DFT results

| Compound | Symmetry | Theory | Result |
|---|---|---|---|
| MgGa2SnO6 | P-3m1 | HSE06+D3 | unit-cell volume 117.7 Å³; number of atoms in the cell 10 |
| VPt2Ag | P4/mmm | r2SCAN+rVV10 | unit-cell volume (Z = 1) 59.60 Å³; volume per atom 14.90 Å³ |
| MgGeBi2 | No. 10 | r2SCAN+rVV10 | unit-cell volume 451.8 Å³; number of atoms in the cell 16 |
| Nb2Cd3P4 | P-43m | r2SCAN meta-GGA | unit-cell volume 199.0 Å³; number of atoms in the cell 9 |
| PdW2NbSi5 | No. 8 | DFT (PBEsol) | unit-cell volume 253.8 Å³; number of formula units Z 2 |
| β-HfNBr | - | r2SCAN+D4 | unit-cell volume (hexagonal axes) 334.4 Å³; number of formula units Z 6 |
| SnAlKO4 | No. 159 | MACE-MPA-0 (machine-learned potential) | unit-cell volume 258.4 Å³; number of formula units Z 2 |
| Sn2Ti2Cd3CaO12 | No. 1 | HSEsol | unit-cell volume (Z = 1) 225.0 Å³ |